Calculations on AlB2-type hafnium diboride (space group P6/mmm) with r2SCAN yield an average linear thermal expansion coefficient at room temperature of 5.0 ×10⁻⁶ K⁻¹, an average linear thermal expansion coefficient between 300 and 1000 K of 6.6 ×10⁻⁶ K⁻¹, a direction-averaged linear thermal expansivity at room temperature from a full quasi-harmonic calculation of 5.1 ×10⁻⁶ K⁻¹, a Grüneisen parameter γ at room temperature of 1.38, a thermal pressure coefficient at room temperature of 3.7 MPa/K and a ZPE-induced relative change in equilibrium volume of 0.75 % of volume. When it is measured, the linear thermal expansion coefficient is 5.5 10⁻⁶/K (ceramic, mean up to the stated temperature).
With r2SCAN, we obtain for the Li-Zn-Al compound Li₅Zn₂Al₂ (space group P-3m1) an E_form of -0.2 eV/atom.
Calculations on the Mn-Au-Zn compound MnAu₃Zn (space group P2₁/m) with r2SCAN yield a D(E_F) of 0.27 per eV per atom.
Calculations on the strontium fluoride SrF₄ (space group C2/m) with r2SCAN yield a band gap pressure coefficient of -137 meV/GPa, a computed change in band gap per unit volumetric strain of 2.40 eV, a computed derivative of the smallest direct gap with respect to ln V of 2.13 eV and a bulk modulus of elasticity of 17.5 GPa.
With r2SCAN, we obtain for the Nb-V-Sn compound Nb₁₄VSn (space group P4/mmm) an E_form of 0.0 eV/atom.
Calculations on a neutral v_{C} center in vanadium cadmium carbide V₂CdC (space group P6₃/mmc) (C-rich regime) with r2SCAN yield a formation enthalpy of 2.9 eV.
Calculations on La3Au2In9 (space group Immm) with r2SCAN yield an ε_2^inter(3 eV) of 16 and an ε_2^inter(5 eV) of 6.1.
With r²SCAN with HSE06 band edges, we obtain for a V_{Ag} center in Ag₂MgGeO₄ (space group I-4) (equilibrated with the material's decomposition phases, lattice site 2c (0, 0.5, 0.25)) (remark: further charges may be stable) an energy of formation for net charge 0 with the electron chemical potential at the VBM of 1.10 eV and an energy of formation for net charge -1 with the electron chemical potential at the VBM of 2.13 eV.
Calculations on a neutral V_{Mg} center (site 1 of 3) in Mg₃Cd₃Se₄Te₂ (space group P1) (24 atoms per supercell) with PBEsol (remark: doubtful: the moment doesn't fit the electron count, so bands are partly filled on this k-mesh) yield a total spin magnetic moment of the cell of 1.165 μB and a maximum site-projected spin moment of 0.182 μB.
With r²SCAN+rVV10, we obtain for C₂₆H₁₈N₈O₆ (space group P-1) a computed E_g^dir of 0.96 eV.
With r²SCAN+rVV10, we obtain for CsBeUSe3 (space group Cmcm) an energy above the hull (EAH) of 53 meV atom⁻¹, an atomization energy per atom of 4.47 eV/atom, a D_calc of 5.66 g cm⁻³ and a formation enthalpy with spin-orbit coupling of -1.324 eV/atom.
Calculations on the gallium zirconium chloride Ga₂ZrCl₆ (space group P2₁/c) with r²SCAN+rVV10 yield a m* of holes at 14° from the normal to (001) of 1.2 m0, an effective hole mass along a direction 14° from the a axis of 1.5 m0 and a hole effective mass along [010] of 8.1 m0.
Calculations on the (010) surface of As2Te3O11 (space group P-1) (ending in O (out of AsTeO) over O, O, AsTe (out of AsTeO) and O) with r²SCAN+rVV10 yield a mean of the two principal surface stresses (tension positive) of 0.6 N/m.
With r²SCAN with HSE06 band edges, we obtain for a Fe_{Si} center in zinc-blende GeSi (growth conditions most conducive to defect formation) (remark: further charges may be stable) a defect formation enthalpy with the Fermi energy at midgap of 2.81 eV.
Calculations on the hafnium zirconium nitride HfZr₃N₂ (space group P-3m1) with r2SCAN yield a bulk modulus K of 161 GPa.
Calculations on β-Ga2O3 (space group C2/m) (no spin) with r2SCAN yield a D_calc of 5.93 g cm⁻³ and an atomization energy per atom of 4.93 eV/atom. Experimentally, Ga2O3 (β, C2/m) has a density of 5.863 g/cm³. Experimentally, Ga2O3 (β, monoclinic, C2/m) has a cohesive energy of 4.9031 eV per atom (0 K).